Simulation summary

BaAcTcN4 (space group P21/m) was studied in r2SCAN, where its hole effective mass along the b axis equals 2.5 m_0, its effective mass of holes at an angle of 3° to [101] equals 4.1 m_0 and its effective mass of holes at an angle of 14° to [10−1] equals 18 m_0. Within r2SCAN+rVV10, AgBiSrTe3 (space group P21/m, monoclinic) is found to have a hole effective mass along the b axis of 0.29 m_0, a hole mass along the a-axis of 4.4 m_0 and an effective mass of holes along c* of 41 m_0. SrAs2S4 (space group P1) was studied in r2SCAN+rVV10, where its effective mass of holes at an angle of 15° to [110] equals 0.90 m_0, its hole effective mass at 10 degrees from the direction perpendicular to the ab plane equals 3.3 m_0 and its effective mass of holes at an angle of 19° to [1−10] equals 5.0 m_0. Cu11Mg4O15 (space group Pm, monoclinic) was studied in r2SCAN, where its hole effective mass along the b axis equals 1.1 m_0. C10H13ClN4O3 (space group P-1, triclinic) was studied in r2SCAN+rVV10, where its effective mass of holes at 11° to the b-axis equals 8.9 m_0, its hole effective mass at 14° from the a* axis equals 13 m_0 and its hole effective mass at 14 degrees from the direction perpendicular to the ab plane equals 15 m_0. AlCoMg14O16 (space group Pmmm, orthorhombic) was studied in r2SCAN+U, where its hole mass along the a-axis equals 2.9 m_0. Within r2SCAN+rVV10, RaSbO2At (space group Cmcm) is found to have a hole effective mass along [001] of 1.6 m_0 and a hole mass along the a-axis of 2.1 m_0. Na2CaPuO4 (space group P2/m) was studied in r2SCAN, where its hole effective mass at 16 degrees from the crystallographic c direction equals 15 m_0, its hole effective mass along the b axis equals 39 m_0 and its hole effective mass at 16° from the a* axis equals 48 m_0. Ce2HfSe5 (space group Pnma, orthorhombic) was studied in r2SCAN, where its hole effective mass along the b axis equals 6.4 m_0, its hole effective mass along [001] equals 25 m_0 and its hole mass along the a-axis equals 32 m_0. Within r2SCAN+rVV10, CsRbS2SnTe (space group C2/m, monoclinic) is found to have a hole effective mass along the b axis of 0.89 m_0, a hole effective mass at 8 degrees from the crystallographic c direction of 1.8 m_0 and a hole effective mass at 8° from the a* axis of 3.0 m_0. Within r2SCAN, RbNbO(P2O7) (space group P21/c) is found to have an effective hole mass along a direction 7° from the a axis of 8.1 m_0, a hole effective mass at 7 degrees from the direction perpendicular to the ab plane of 26 m_0 and a hole effective mass along the b axis of 29 m_0. Within r2SCAN+U, O12Tm5V2 (space group C2/m, monoclinic) is found to have a hole effective mass along the b axis of 3.6 m_0 and a hole effective mass at 3 degrees from the crystallographic c direction of 40 m_0. Within r2SCAN+U, Mg30O32TiV (space group P4/mmm, tetragonal) is found to have a hole effective mass along [001] of 9.6 m_0. Within r2SCAN+rVV10, Cs2LiNbSe4 (space group Fddd) is found to have a hole mass along the a-axis of 1.1 m_0 and a hole effective mass along the b axis of 1.6 m_0. calcium pyrovanadate (space group P-1, triclinic) was studied in r2SCAN, where its hole effective mass at 30° from the a* axis equals 5.4 m_0, its hole effective mass at 36° from the normal to the ac plane equals 9.2 m_0 and its hole effective mass at 28 degrees from the crystallographic c direction equals 13 m_0. Within r2SCAN+rVV10, Rb3AuI2 (space group Immm) is found to have a hole effective mass along the b axis of 2.7 m_0 and a hole mass along the a-axis of 3.4 m_0. Within r2SCAN+rVV10, Fr2GeCl4 (space group I4/mmm) is found to have a m_h (∥ ab) of 0.15 m_0. AsSe2 (space group P21, monoclinic) was studied in r2SCAN+rVV10, where its effective mass of holes in the [101] direction equals 0.81 m_0, its hole effective mass along the b axis equals 0.96 m_0 and its effective mass of holes at an angle of 6° to [10−1] equals 1.8 m_0. BaCdK2P2 (space group Pmc21, orthorhombic) was studied in r2SCAN+rVV10, where its hole mass along the a-axis equals 0.71 m_0, its hole effective mass along [001] equals 1.0 m_0 and its hole effective mass along the b axis equals 20 m_0. AgGaO4Si (space group I-4, tetragonal) was studied in r2SCAN, where its m_h (∥ ab) equals 4.2 m_0 and its hole effective mass along [001] equals 8.7 m_0. AsBi2Mg4Rb (space group P4/mmm, tetragonal) was studied in r2SCAN+rVV10, where its m_h (∥ ab) equals 0.28 m_0 and its hole effective mass along [001] equals 3.0 m_0. Ga4In12O15Rh2 (space group Pmn21, orthorhombic) was studied in r2SCAN, where its hole effective mass along [001] equals 1.5 m_0, its hole effective mass along the b axis equals 2.0 m_0 and its hole mass along the a-axis equals 3.0 m_0. C16H10N2OS (space group P-1) was studied in r2SCAN+rVV10, where its effective mass of holes at 6° to the b-axis equals 6.9 m_0, its hole effective mass at 7 degrees from the direction perpendicular to the ab plane equals 21 m_0 and its hole effective mass at 5° from the a* axis equals 34 m_0. Within r2SCAN+rVV10, Ag2BaSeSiTe3 (space group Cm, monoclinic) is found to have a hole effective mass along the b axis of 0.29 m_0, a hole effective mass at 18 degrees from the direction perpendicular to the ab plane of 0.35 m_0 and an effective hole mass along a direction 18° from the a axis of 0.57 m_0. Within r2SCAN+rVV10, Cs3NaNp2Te6 (space group C2/m) is found to have a hole effective mass at 18 degrees from the crystallographic c direction of 6.3 m_0, a hole effective mass along the b axis of 6.8 m_0 and a hole effective mass at 18° from the a* axis of 12 m_0. Within r2SCAN, InLiO4Pb (space group Imma, orthorhombic) is found to have a hole mass along the a-axis of 0.89 m_0, a hole effective mass along [001] of 15 m_0 and a hole effective mass along the b axis of 22 m_0. C20H15BrN2OS (space group P-1, triclinic) was studied in r2SCAN+rVV10, where its effective mass of holes at an angle of 12° to [1−10] equals 20 m_0. Within r2SCAN+rVV10, BaCaSe2 (space group R-3m) is found to have a m_h (∥ ab) of 0.85 m_0 and a hole effective mass along [001] of 0.61 m_0. B3H12KSr (space group Pna21, orthorhombic) was studied in r2SCAN, where its hole effective mass along [001] equals 3.7 m_0, its hole effective mass along the b axis equals 7.1 m_0 and its hole mass along the a-axis equals 7.1 m_0. Within r2SCAN+rVV10, Ba2BiInO (space group P21/m, monoclinic) is found to have a hole effective mass along the b axis of 0.35 m_0, a hole effective mass at 16° from the a* axis of 0.39 m_0 and a hole effective mass at 16 degrees from the crystallographic c direction of 1.7 m_0. AuScS2 (space group C2/c) was studied in r2SCAN, where its hole effective mass at 7 degrees from the crystallographic c direction equals 0.41 m_0, its hole effective mass along the b axis equals 0.95 m_0 and its hole effective mass at 7° from the a* axis equals 1.3 m_0. C11H15NO4 (space group P21) was studied in r2SCAN+rVV10, where its hole effective mass along the b axis equals 9.6 m_0 and its effective hole mass along a direction 3° from the a axis equals 12 m_0.